compound	space group	system	theory	remark	result
beryllium selenide (BeSe)	P4_2/mnm, no. 136	-	r2SCAN	-	constant-volume heat capacity at 50 K 8.0 J/(mol K); constant-volume heat capacity at 100 K 18.8 J/(mol K); constant-volume heat capacity at 200 K 32.6 J/(mol K); constant-volume heat capacity at 298 K 40.0 J/(mol K); constant-volume heat capacity at 600 K 47.0 J/(mol K); constant-volume heat capacity at 1000 K 48.8 J/(mol K)
CaScAl4	F-43m, no. 216	-	r2SCAN	-	energy above hull (E_hull) 45 meV per atom; cohesive energy 3.81 eV per atom; electronic density of states at the Fermi level N(E_F) 0.54 per eV per atom; γ_bare 7.68 mJ/(mol K²); mass per unit volume 2.74 g/cc
TiIrO4	I41md	(110) surface, 6.9 Å film	PBEsol+DMFT	-	coefficient of the T-linear term in the electronic heat capacity 8.646 mJ/(mol K²)
Pd2NbAl	P4/mmm	-	r2SCAN	-	vibrational entropy at 50 K 10.0 J/(mol K); vibrational entropy at 100 K 39.6 J/(mol K); vibrational entropy at 200 K 91.2 J/(mol K); vibrational entropy at 298 K 127.2 J/(mol K); vibrational entropy at 600 K 194.0 J/(mol K); vibrational entropy at 1000 K 244.4 J/(mol K)
Y4Ni2Ga5	P2/m, no. 10	-	r2SCAN	-	energy above hull (E_hull) 167 meV per atom; cohesive energy 4.19 eV per atom; electronic density of states at the Fermi level N(E_F) 0.60 per eV per atom; γ_bare 15.6 mJ/(mol K²); mass per unit volume 6.14 g/cc
LaCoGe	P4/nmm, no. 129	-	PBEsol+DMFT	-	coefficient of the T-linear term in the electronic heat capacity 19.911 mJ/(mol K²)
HfMn2P2	-	(100) surface slab, thickness: approx. 8 Å, indexing: ordered cell, substitution: Re for outermost Mn	PBEsol+DMFT	-	coefficient of the T-linear term in the electronic heat capacity 10.175 mJ/(mol K²)
Ca2Co2O5	P4/mmm	-	PBEsol+DMFT	not the ground state	coefficient of the T-linear term in the electronic heat capacity 142.11 mJ/(mol K²)
Ti4TaN5	I4/m, no. 87	temperature: 300	self-consistent phonons (a learned potential corrected by r2SCAN, on DFT's structure as the potential relaxed it when warm)	-	SCPH vibrational entropy S_vib at 300 K (r2SCAN-corrected potential) 172 J/(mol K); dynamical stabilization temperature (SCPH, r2SCAN-corrected potential) 0.0 K; lattice anharmonicity σ at 300 K (SCPH with an r²SCAN-corrected force field, zero-point effects omitted) 0.20
amorphous IGTO (In:Ga:Sn = 47:30:23)	-	-	r2SCAN+rVV10	a learned potential made the glass	phonon entropy S_ph (T = 300 K) 2.50 k_B per atom; zero-point energy 65.5 meV per atom
Co3CuAl3	R3m, no. 160	[0001] axis strained uniaxially by +3%	PBEsol+DMFT	-	coefficient of the T-linear term in the electronic heat capacity 54.348 mJ/(mol K²)
Cr4CoNiB4	Pmmm, no. 47	(100)-plane biaxial strain: -1%	PBEsol+DMFT	-	coefficient of the T-linear term in the electronic heat capacity 21.90 mJ/(mol K²)
La2RhSn2	C2/m, no. 12	-	r2SCAN	-	energy above hull (E_hull) 46 meV per atom; cohesive energy 4.85 eV per atom; electronic density of states at the Fermi level N(E_F) 0.44 per eV per atom; γ_bare 5.20 mJ/(mol K²); mass per unit volume 7.25 g/cc; energy of formation including the spin-orbit interaction -0.886 eV per atom
LiTaTeO6	R3, no. 146	-	r2SCAN	-	constant-volume heat capacity at 50 K 16.2 J/(mol K); constant-volume heat capacity at 100 K 57.6 J/(mol K); constant-volume heat capacity at 200 K 126.0 J/(mol K); constant-volume heat capacity at 298 K 162.9 J/(mol K); constant-volume heat capacity at 600 K 204.3 J/(mol K); constant-volume heat capacity at 1000 K 216.9 J/(mol K)
V2FeCo	P4/mmm, no. 123	lattice parameters set to Ti2FeCo values	PBEsol+DMFT	-	coefficient of the T-linear term in the electronic heat capacity 59.32 mJ/(mol K²)
NbRh6Ir2	C2/m	-	r2SCAN	-	energy above hull (E_hull) 65 meV per atom; cohesive energy 6.15 eV per atom; electronic density of states at the Fermi level N(E_F) 1.03 per eV per atom; γ_bare 21.96 mJ/(mol K²); mass per unit volume 14.21 g/cc; energy of formation including the spin-orbit interaction -0.231 eV per atom